Calculated properties

[PET-OMat-S (machine-learned potential)] TiRuGa (space group No. 74): volume of the conventional unit cell = 185.9 Å³, number of formula units Z = 4
[DFT-r2SCAN] Mn5Al2Si3 (space group No. 12): volume of the conventional unit cell = 252.0 Å³, number of formula units Z = 2
[DFT-PBE] WRu2Ag (space group Fm-3m): volume of the conventional unit cell = 243.0 Å³, number of formula units Z = 4
[r2SCAN+rVV10] C15H13FO2 (space group P-1): volume of the conventional unit cell (Z = 2) = 550.6 Å³, volume per atom = 8.880 Å³